Computed values

MACE-MPA-0 (machine-learned potential) predicts that RuIr (space group R-3m) has a conventional cell volume (hexagonal axes, 6 atoms) of 85.28 Å³.
DFT-r2SCAN gives NaSr3IrO6 (space group R-3c, rhombohedral) a cell volume V (hexagonal axes, Z = 6) of 927.3 Å³ and a volume per atom of 14.05 Å³.
r2SCAN+U gives CdMn3Ti2O8 (space group Imm2, orthorhombic) a cell volume V of 337.1 Å³ and a number of formula units Z of 2.
DFT-r2SCAN gives PbTaSe2 (space group P-6m2, hexagonal) a unit cell volume (4 atoms) of 98.04 Å³ and a volume per atom of 24.51 Å³.
DFT-PBE predicts that silicon carbide (space group Cm, monoclinic) has a cell volume V (16 atoms) of 176.0 Å³.
DFT-HSE06 gives NaLi2CuH4 (space group I-42m, tetragonal) a conventional cell volume of 160.3 Å³, a number of atoms in the cell of 16 and a volume per atom of 10.02 Å³.
DFT-PBEsol gives Ti4VPd3 (space group P4/mmm) a unit cell volume (8 atoms) of 119.8 Å³.
DFT-r2SCAN gives Rb2NbO3F (space group I4mm, tetragonal) a cell volume (14 atoms) of 232.0 Å³.
DFT-r2SCAN gives La2YbPdPt2Sn3 (space group Amm2, orthorhombic) a cell volume (Z = 2) of 417.2 Å³ and a volume per atom of 23.18 Å³.
DFT-PBEsol gives face-centered cubic zinc a unit cell volume (4 atoms) of 56.56 Å³ and a volume per atom of 14.14 Å³.
HSE06+D3 predicts that SnNbF6 (space group Cmce, orthorhombic) has a conventional cell volume of 862.1 Å³ and a number of atoms in the cell of 64.
SevenNet-0+D3(BJ) (machine-learned potential) gives SrCa4MgS6 (space group C2/m, monoclinic) a unit cell volume (24 atoms) of 534.9 Å³.
PBEsol+D3(BJ) gives LaAgMgIn4 (space group P4/mmm, tetragonal) a cell volume V of 164.4 Å³ and a number of atoms in the cell of 7.
DFT-PBEsol predicts that Pb4SSeTe2 (space group C2, monoclinic) has a cell volume V of 974.2 Å³ and a number of formula units Z of 4.
DFT-PBEsol gives Hf6Ti6AlIn3 (space group Fmm2, orthorhombic) a volume of the unit cell of 1225 Å³ and a number of formula units Z of 4.
DFT-r2SCAN gives CaYS2 (space group C2/m) a unit cell volume (Z = 2) of 174.9 Å³.
rVV10 gives Zn2TeSe (space group P4mm, tetragonal) a volume of the unit cell of 102.1 Å³ and a number of formula units Z of 1.
DFT-PBEsol predicts that beryllium fluoride (space group I-42d, tetragonal) has a cell volume (12 atoms) of 158.3 Å³.
DFT-r2SCAN gives YCrMoN4 (space group Pmc2_1, orthorhombic) a volume of the conventional unit cell (Z = 4) of 356.7 Å³.
MS1 predicts that KNaSnF6 (space group P312, trigonal) has a conventional cell volume of 158.9 Å³ and a number of formula units Z of 1.
r2SCAN+D3(BJ) predicts that rock salt zinc oxide (space group Fm-3m, cubic) has a unit cell volume of 76.92 Å³ and a number of formula units Z of 4.
r2SCAN+U gives CoRh3O6 (space group C2/m) a volume of the unit cell of 230.8 Å³ and a number of atoms in the cell of 20.
DFT-r2SCAN gives CaBeAsP (space group P2_1/m, monoclinic) a unit cell volume (Z = 4) of 296.0 Å³.
PET-OMat-S (machine-learned potential) gives Mg4S2SeTe (space group P3m1) a conventional cell volume (8 atoms) of 213.1 Å³.
r2SCAN+rVV10 gives MgCoSe3 (space group C2/m, monoclinic) a volume of the unit cell of 389.8 Å³ and a number of atoms in the cell of 20.
PET-OMat-S (machine-learned potential) predicts that Pd3IrGeSi3 (space group R3, rhombohedral) has a cell volume (hexagonal axes) of 352.8 Å³, a number of formula units Z of 3 and a volume per atom of 14.70 Å³.
DFT-r2SCAN predicts that neptunium dodecaboride (space group Fm-3m, cubic) has a unit cell volume of 419.1 Å³ and a number of atoms in the cell of 52.
SevenNet-l3i5 (machine-learned potential) gives CuPdSn8 (space group C222, orthorhombic) a unit-cell volume of 494.8 Å³, a number of formula units Z of 2 and a volume per atom of 24.74 Å³.
r2SCAN+rVV10 predicts that C12H14I6N2 (space group P-1, triclinic) has a cell volume of 514.4 Å³, a number of atoms in the cell of 34 and a volume per atom of 15.13 Å³.
vdW-DF3-opt1 gives Zr4GaN2S (space group P-6m2, hexagonal) a unit-cell volume of 122.3 Å³ and a number of atoms in the cell of 8.
DFT-r2SCAN predicts that YCuTeS (space group R-3m, rhombohedral) has a cell volume V (hexagonal axes) of 568.3 Å³ and a number of atoms in the cell of 24.
DFT-r2SCAN gives Zr2MoGa2 (space group P4/mbm, tetragonal) a unit-cell volume (10 atoms) of 180.8 Å³.